As measured, MgO (Fm-3m) has a refractive index of 1.74 (at 589 nm). As measured, MgO (phase not stated) has an electronic permittivity of 2.95 (square of refractive index, labelled sodium D line).
Task: estimate the r²SCAN shifted to the HSE06 gap result for h-BN-type MgO.
Answer: long-wavelength index of refraction 1.64, high-frequency dielectric constant ε∞ 2.69, n at 589 nm 1.66, birefringence Δn at long wavelengths 0.016, birefringence Δn at 589 nm 0.016 and V-number 50

Q: What does r²SCAN+rVV10 shifted to the HSE06 gap give for Al(NH3)2Br3 [C2/m]?
A: The long-wavelength index of refraction is 1.78, the high-frequency dielectric constant ε∞ is 3.16, the n at 589 nm is 1.81, the birefringence Δn at long wavelengths is 0.123, the birefringence Δn at 589 nm is 0.134 and the V-number is 38.

Q: What does r²SCAN shifted to the HSE06 gap give for Na4Y3US8 [R-3m]?
A: The long-wavelength index of refraction is 2.39, the high-frequency dielectric constant ε∞ is 5.73, the n at 589 nm is 1.99, the birefringence Δn at long wavelengths is 0.332, the birefringence Δn at 589 nm is 0.221 and the direct absorption edge (α = 1 μm⁻¹) is 1.07 eV.

Task: estimate the r²SCAN+U shifted to the HSE06 gap result for NiCoFeF6 [P4_2nm].
Answer: long-wavelength index of refraction 1.55, high-frequency dielectric constant ε∞ 2.41, n at 589 nm 1.57, birefringence Δn at long wavelengths 0.018, birefringence Δn at 589 nm 0.019 and V-number 58